orthorhombic Co3Pd (Pmmn); DFT-LDA (remark: another spin order may be lower); total spin moment per formula unit 5.34 μB
monoclinic CaIrBO5 (C2/c); r2SCAN meta-GGA; magnetic moment per formula unit 0.00 μB
AlSb2Se2Br4 (P-1); r2SCAN+rVV10; total spin moment 0.00 μB/formula unit
hexagonal MnFe (P6mm); r2SCAN meta-GGA (remark: another spin order may be lower); net moment per formula unit 6.46 μB
tetragonal Mo4OsSi3 (I4/mcm); r2SCAN meta-GGA; magnetic moment 0.00 μB/formula unit
monoclinic BiSnSe2Br (C2/m); r2SCAN+rVV10; net magnetic moment 0.00 μB/formula unit
tetragonal Ba2NbO4 (I4/mmm); r2SCAN+rVV10; total magnetic moment per formula unit 0.00 Bohr magnetons
CrHfSe4 (C2/m); r2SCAN+rVV10; magnetic moment 2.39 μB per formula unit
KFe3(SO4)2(OH)6 (R-3m); r2SCAN+U (remark: the magnetic order is undecided); total magnetic moment 5.00 μB/formula unit
orthorhombic CrAu5 (Amm2); r2SCAN meta-GGA; total spin moment 0.00 μB per formula unit
GdCu (Pm-3m); optPBE-vdW (remark: other calculations of this phase find no net moment); total spin moment 7.12 μB per formula unit
Cu2CoSn (Fm-3m); DFT-LDA (remark: not the ground state); net moment 0.50 μB/formula unit